We ran r2SCAN+rVV10 on HfP$_2$S$_8$ (space group P-4n2) and found that its E_above_hull is 3 meV per atom, its E$_{coh}$ is 4.14 eV atom⁻¹, its theoretical density is 2.99 g cm⁻³ and its formation energy per atom including spin-orbit coupling is -0.651 eV atom⁻¹.

When BaTiSi$_2$O$_7$ (space group C2) is calculated with r²SCAN, the E_above_hull is 142 meV per atom, the E$_{coh}$ is 6.36 eV atom⁻¹ and the theoretical density is 4.28 g cm⁻³.